First-principles data

Compound & Symmetry & Case & Theory & Remark & Metastable (2+/3+) defect level above the top of the valence band [eV] & Metastable (1+/2+) defect level above the top of the valence band [eV] \\
\hline
rhombohedral LaAlO3 & R-3c & N on O's site next to interstitial H & DFT-r2SCAN & the host may rearrange around N_O–H_i(+2) & 0.06 & 0.05 \\